Within r²SCAN+U and HSE06, orthorhombic YFeO3 (Pnma, no. 62) is found to have a max. polar LO freq. of 673 cm⁻¹.
Within PBEsol+DMFT, MnFeCo3Ni3 (Cccm, no. 66) ((001) in-plane biaxial strain of -2%) is found to have a largest screened d-shell local moment in the paramagnetic phase of 3.231 μ_B and a largest instantaneous d-shell moment m_inst of 3.467 μ_B.
Within DFT (LDA), cinnabar CdTe (P3121) (+2.4% biaxial strain in the (10-10) plane) is found to have an elastic strain energy of 7.860 meV atom⁻¹ and an average of the two in-plane principal stresses (tension taken as positive) of 1.712 GPa.
Within PBEsol+U, Ba3MgRhO6 (R-3c, no. 167) is found to have a frequency ω of the strongest infrared-active mode of 521 cm⁻¹, an integrated intensity of the strongest infrared absorption band of 2229 km/mol, a total infrared intensity of 7963 km/mol and a max. polar LO freq. of 601 cm⁻¹.
Within r²SCAN+rVV10, the (101) surface of CsAl(NH2)4 (P4/n, no. 85) (terminated by H (out of 3 H), with 2 H (out of NH2), N, N (out of NH2), 2 H (out of 3 H) and H beneath, from the bulk band edges) is found to have a surface ionization potential of 4.58 eV.
A random alloy of SrTi0.75Ru0.25O3 (Pm-3m) was studied in DFT-r2SCAN, where its V/N equals 12.0 Å3/atom.
LiSrBi (Pnma, no. 62) was studied in r²SCAN + spin-orbit coupling (remark: The undoped crystal's own electrons and holes change the coefficient by 10 μV/K or more up to 10¹⁸ per cm³ at 600 K and up to 10¹⁹ at 900 K, and the second set's often at heavier doping and lower temperature too. Those values hang on the gap, and on giving electrons and holes the same relaxation time. r2SCAN usually makes a gap too narrow), where its intrinsic c-axis conductivity per unit relaxation time (σc/τ) at T = 300 K equals 0.00018 ×10¹⁸ per Ω m s, its intrinsic c-axis conductivity per unit relaxation time (σc/τ) at T = 600 K equals 0.046 ×10¹⁸ per Ω m s and its intrinsic c-axis conductivity per unit relaxation time (σc/τ) at T = 900 K equals 0.41 ×10¹⁸ per Ω m s.
La6PtAu2N (P21/c, no. 14) was studied in DFT-r2SCAN, where its EFG tensor eigenvalue Vzz for N equals 0.99 ×10²¹ V/m², its EFG asymmetry parameter η at the N site equals 0.17, its magnitude of the N quadrupole coupling constant equals 0.489 MHz and its max. NQR freq. (N) equals 0.388 MHz.
Within r²SCAN+rVV10, F-43m InP(110) on Pm-3m LaAlO3(110) is found to have an ideal work of separation of 0.682 J/m2, a shortest film–substrate distance of 1.69 Å and an interface dipole of 0.934 eV.
Within DFT-r2SCAN, Hf4CoRu3 (Pmmm, no. 47) is found to have a V/N of 16.6 Å3/atom.
V2AuAl (P4/mmm) was studied in DFT-r2SCAN, where its modulus of rigidity (G) equals 48.1 GPa, its Young's modulus of elasticity equals 130 GPa, its Poisson's ratio equals 0.35, its ρ_calc equals 9.04 g/cc, its bulk modulus −V(∂P/∂V) equals 144 GPa and its elastic anisotropy (universal index) equals 28.
Zn3CdHg2S6 (P1, no. 1) was studied in DFT-r2SCAN, where its bulk modulus K equals 68 GPa.
Holes in SrGaGeH (P3m1) was studied in r²SCAN + spin-orbit coupling (remark: The undoped crystal's own electrons and holes change the coefficient by 10 μV/K or more up to 10¹⁸ per cm³ at 900 K, and the second set's often at heavier doping and lower temperature too. Those values hang on the gap, and on giving electrons and holes the same relaxation time. r2SCAN usually makes a gap too narrow. HSE06 gives these bands a gap of 0.97 eV), where its thermopower S with 1e+18 carriers/cm³ at 900 K equals 239 μV K⁻¹, its thermopower S with 1e+19 carriers/cm³ at 900 K equals 398 μV K⁻¹, its thermopower S with 1e+20 carriers/cm³ at 900 K equals 225 μV K⁻¹ and its thermopower S with 1e+21 carriers/cm³ at 900 K equals 97 μV K⁻¹.
Ta2Ni5 (Ibam, no. 72) was studied in DFT-r2SCAN, where its CIE L* equals 82, its a* value equals -1, its b* value equals 1 and its metric chroma C*ab equals 1.
Within DFT-HSE06, BeGeAsP (I212121, no. 24) is found to have a heat of formation of -0.29 eV/atom.
Within DFT-r2SCAN, the (110) surface of Y3Ni6Ga2 (Im-3m, no. 229) (terminated by 2 Y, with 5 Ni beneath) is found to have a workfunction of 3.20 eV.
Within r²SCAN+rVV10, Sr(0001) on top of Bi2O2Se(103) (remark: this method failed a lab check: work of separation) is found to have an ideal work of separation of 1.85 J/m2.
Within DFT-r2SCAN, Y4Mg5Sn6 (Cmc21) is found to have a calculated Eg (with SOC) of 0.00 eV.
amorphous Fe0.52Ni0.24Co0.12B0.12 was studied in DFT-r2SCAN (remark: a learned potential made the glass; some cells are partly ordered), where its density d equals 7.90 g/cc.
YbNiB4 (Pbam, no. 55) was studied in DFT-r2SCAN, where its bare Drude plasma energy equals 2.04 eV, its smallest eigenvalue of the unscreened plasma frequency tensor equals 1.61 eV, its energy of the lowest plasmon mode equals 19.56 eV, its solar absorptance of an opaque sample equals 50 %, its T_lum (film thickness 10 nm) equals 37 % and its hyperbolic window width equals 0.00 eV.
Within r²SCAN+rVV10, K2HgO2(001) on top of BaSnO3(100) is found to have an ideal work of separation of 0.652 J/m2, a shortest film–substrate distance of 2.04 Å and an interface dipole of -2.27 eV.
Within r²SCAN+rVV10, ZrTe6Cl6 (Pbcm, no. 57) is found to have an avg. Bader vol. (Zr) of 11.7 Å³, an avg. Bader vol. (Te) of 33.5 Å³ and an avg. Bader vol. (Cl) of 30.3 Å³.
Within DFT-r2SCAN, Y3AgAu (Cmcm, no. 63) is found to have an elastic stiffness C11 of 113 GPa, an elastic stiffness C12 of 48.3 GPa, an elastic stiffness C13 of 46.2 GPa, an elastic stiffness C22 of 103 GPa, an elastic stiffness C23 of 48.6 GPa and an elastic stiffness C33 of 113 GPa.
TiPdGe (P-62m, no. 189) ((0001) in-plane biaxial strain of +2.4%) was studied in SevenNet-0 (machine-learned potential), where its elastic strain energy equals 4.584 meV atom⁻¹ and its average of the two in-plane principal stresses (tension taken as positive) equals 1.797 GPa.
Mg8In3Sn2 (Cmmm, no. 65) was studied in DFT-r2SCAN, where its volume-normalised absorption cross-section of a small spherical particle in water over 400–700 nm equals 8.0 μm²/μm³ and its volume-normalised absorption cross-section of a small spherical particle in water over 700–1350 nm equals 3.5 μm²/μm³.
Within DFT-r2SCAN, NaTl2IrF6 (Fm-3m, no. 225) is found to have a distance to the convex hull of 0.0 meV atom⁻¹, an energy of cohesion of 3.84 eV/atom, a ρ_calc of 7.93 g/cc and a formation energy per atom including spin-orbit coupling of -2.049 eV/atom.
Within DFT-r2SCAN, Hf3PN (Cmcm, no. 63) is found to have an elastic stiffness C44 of 95.4 GPa, an elastic stiffness C55 of 143 GPa and an elastic stiffness C66 of 154 GPa.
La2MgCu4Ga3 (P-4m2, no. 115) was studied in DFT-r2SCAN, where its Drude plasma frequency equals 3.93 eV, its rms Fermi velocity ⟨v_F²⟩^(1/2) equals 4.05 ×10⁵ m/s, its ρλ equals 14.8 ×10⁻¹⁶ Ω m², its minimum plasma frequency equals 3.19 eV, its max. plasma freq. equals 4.25 eV and its ρλ product along the best axis equals 12.5 ×10⁻¹⁶ Ω m².
KNp(AsO4)2 (C2/m, no. 12) was studied in DFT-r2SCAN, where its V/N equals 17.4 Å3/atom.
Within rVV10, MoO2I2 (C2/c) (at 2 GPa) is found to have an average DOS within approximately ±0.2 eV of the Fermi level of 0.196 states/eV per atom.
Within DFT-HSE06, KPaTe2Cl (P21/m, no. 11) is found to have a calculated minimum direct band gap of 2.30 eV.
La4ON2 (R-3m, no. 166) was studied in r²SCAN+rVV10, where its reflectance (λ = 450 nm) equals 17 %, its reflectance (λ = 550 nm) equals 25 %, its reflectance (λ = 633 nm) equals 41 % and its reflectance (λ = 650 nm) equals 44 %.